Computed values

Crystal, Space group, Method, Result
tetragonal Y2Th3MoO12, #125, r2SCAN meta-GGA, valence-band DOS effective mass 5.68 m_0; splitting between the top two valence bands at the VBM 0.02 eV; smallest separation ΔE_min to the next band for near-edge hole states 0.00 eV; depth of the highest opposite-spin valence state below the valence band maximum 0.00 eV
hexagonal RbSnSb, #186, r2SCAN meta-GGA, valence-band DOS effective mass 0.913 m_0; splitting between the top two valence bands at the VBM 0.80 eV; conduction-band complexity factor 0.9
LiCuHfS3, Cmc21, r2SCAN meta-GGA, valence-band DOS effective mass 2.11 m_0; splitting between the top two valence bands at the VBM 0.35 eV; smallest separation ΔE_min to the next band for near-edge hole states 0.22 eV; limited electron DOS mass 0.88 m_0
rhombohedral B3AsP2, #160, r2SCAN meta-GGA, valence-band DOS effective mass 0.679 m_0; splitting between the top two valence bands at the VBM 0.00 eV